Calculated properties

Formula & Space group & Method & Magnitude of e²qQ/h at the Cl site [MHz] & Maximum chlorine nuclear quadrupole resonance (NQR) frequency [MHz] & EFG tensor eigenvalue Vzz for F [×10²¹ V/m²] & Quadrupole asymmetry parameter for fluorine \\
\hline
Cl2 Cs2 F4 Ir1 & I4/mmm & r2SCAN+rVV10 & 42.4 & 21.2 & 15.8 & 0.54 \\